Calculated properties

According to r²SCAN+rVV10, sulvanite Cu₃NbTe₄ (P4̄3m) has a density ρ of 6.40 g/cc, a formation energy with respect to competing phases of -77 meV per atom and an atomization energy per atom of 3.98 eV atom⁻¹.
According to r²SCAN, monoclinic La₈CoNi₂Rh (P2/m) (remark: elastically unstable) has a density ρ of 6.25 g/cc.
At the r²SCAN+rVV10 level, monoclinic Sc₃Se₅ (C2) shows a density ρ of 4.61 g/cc, a formation energy with respect to competing phases of 54 meV per atom and an atomization energy per atom of 5.07 eV atom⁻¹.
According to r²SCAN+rVV10, tetragonal Pd₃Ge (I4/mcm) has a density ρ of 11.08 g/cc, a formation energy with respect to competing phases of 15 meV per atom, an atomization energy per atom of 4.78 eV atom⁻¹ and an electronic DOS g(EF) of 0.15 per eV per atom.
According to r²SCAN+D4, monoclinic Zn₂Si₂As₃P (C2) has a density ρ of 4.47 g/cc and a formation energy with respect to competing phases of 4 meV per atom.
At the r²SCAN level, amorphous Zr76Ni24 (remark: a learned potential made the glass) shows a density ρ of 6.92 g/cc.
At the r²SCAN level, orthorhombic RhPTe (Pbca) shows a density ρ of 7.61 g/cc, a formation energy with respect to competing phases of -5 meV per atom and an atomization energy per atom of 4.31 eV atom⁻¹.
According to r²SCAN+rVV10, amorphous As₀.₂Sb₀.₃₄Se₀.₄₆ (remark: a learned potential made the glass) has a density ρ of 5.19 g/cc.
At the r²SCAN level, hexagonal V₂MoZrN₄ (P6̄m2) shows a density ρ of 7.235 g/cc, a mean distance to the closest neighbouring atom of 2.119 Å, a unit-cell edge length a of 2.887 Å, a c lattice constant of 10.97 Å and a mean Zr-site bond distance (CN = 6) of 2.298 Å.
At the r²SCAN level, tetragonal NiSbO₄ (I4₁md) shows a density ρ of 6.44 g/cc, a formation energy with respect to competing phases of 30 meV per atom, an atomization energy per atom of 4.43 eV atom⁻¹ and an electronic DOS g(EF) of 0.07 per eV per atom.
At the r²SCAN level, hexagonal Ti₂RhPtGa₂ (P6̄m2) shows a density ρ of 9.86 g/cc.
According to r²SCAN, trigonal InTiN₂ (P3) has a density ρ of 6.17 g/cc, a formation energy with respect to competing phases of 65 meV per atom, an atomization energy per atom of 5.14 eV atom⁻¹ and an electronic DOS g(EF) of 0.19 per eV per atom.
At the r²SCAN+rVV10 level, orthorhombic BiTe₂S (Cmcm) shows a density ρ of 7.37 g/cc, a formation energy with respect to competing phases of 150 meV per atom, an atomization energy per atom of 2.76 eV atom⁻¹ and an electronic DOS g(EF) of 0.29 per eV per atom.
At the r²SCAN level, tetragonal Ba₂ScBiN₆ (P4/mmm) (superlattice with 2/2 periodicity) shows a density ρ of 6.289 g/cc, a mean distance to the closest neighbouring atom of 2.332 Å, a unit-cell edge length a of 4.334 Å, a c lattice constant of 17.23 Å, an average distance d_avg from Bi to the 6 nearest atoms of 2.172 Å and an average distance d_avg from Sc to the 6 nearest atoms of 2.154 Å.
According to r²SCAN, orthorhombic TiNbB₄ (Immm) has a density ρ of 5.73 g/cc, a formation energy with respect to competing phases of -3 meV per atom, an atomization energy per atom of 6.93 eV atom⁻¹ and an electronic DOS g(EF) of 0.24 per eV per atom.
At the r²SCAN+rVV10 level, amorphous Ge₀.₄₈Te₀.₀₅Se₀.₄₇ (remark: a learned potential made the glass) shows a density ρ of 4.801 g/cc, an elastic modulus of 28.4 GPa, an average coordination number of 2.96, a bond length (mean) of 2.499 Å and a formation energy of -0.113 eV atom⁻¹.
According to r²SCAN, tetragonal HfZrV₂Ge₂ (I4mm) has a density ρ of 8.591 g/cc, a mean distance to the closest neighbouring atom of 2.650 Å, a unit-cell edge length a of 3.719 Å, a c lattice constant of 14.45 Å and a mean V-site bond distance (CN = 8) of 2.622 Å.
According to PBEsol, tetragonal Ba₂ZrSnO₆ (P4/mmm) has a density ρ of 6.726 g/cc, a mean distance to the closest neighbouring atom of 2.238 Å, a unit-cell edge length a of 4.166 Å, a c lattice constant of 8.260 Å and a d_avg (Ba site to first-shell neighbours) of 2.915 Å.
At the r²SCAN+rVV10 level, ZnGeSiO5 (P21) shows a density ρ of 3.84 g/cc, a formation energy with respect to competing phases of 69 meV per atom and an atomization energy per atom of 5.33 eV atom⁻¹.
According to r²SCAN, monoclinic Tl₅Y₃S₁₂ (C2) has a density ρ of 5.21 g/cc, a formation energy with respect to competing phases of 66 meV per atom and an atomization energy per atom of 3.96 eV atom⁻¹.
According to r²SCAN, orthorhombic Sc₆Pd₅ (Immm) has a density ρ of 6.35 g/cc, a formation energy with respect to competing phases of 48 meV per atom, an atomization energy per atom of 4.85 eV atom⁻¹ and an electronic DOS g(EF) of 0.65 per eV per atom.
At the r²SCAN+rVV10 level, amorphous Zr67Ti33 oxide (remark: a learned potential made the glass) shows a density ρ of 5.03 g/cc.
At the r²SCAN+rVV10 level, triclinic Y₂TaS₅ (P1̄) shows a density ρ of 5.22 g/cc, a formation energy with respect to competing phases of 73 meV per atom and an atomization energy per atom of 5.95 eV atom⁻¹.
At the r²SCAN level, amorphous Co₀.₇₇Si₀.₁₃P₀.₁ (remark: a learned potential made the glass) shows a density ρ of 7.92 g/cc.
At the r²SCAN+rVV10 level, amorphous silicon aluminum oxynitride (Al/(Si+Al) = 0.3, N/(N+O) = 0.26) (remark: a learned potential made the glass) shows a density ρ of 2.73 g/cc.
At the r²SCAN level, Mg3In2S6 (C2/m) shows a density ρ of 3.70 g/cc, a formation energy with respect to competing phases of 68 meV per atom and an atomization energy per atom of 3.72 eV atom⁻¹.
At the r²SCAN+rVV10 level, amorphous Al55Si45 oxynitride with 6% N (remark: a learned potential made the glass) shows a density ρ of 2.696 g/cc, an elastic modulus of 103.689 GPa, a mean cation coordination number of 4.185, a bond length (mean) of 1.730 Å and a formation energy of -2.927 eV atom⁻¹.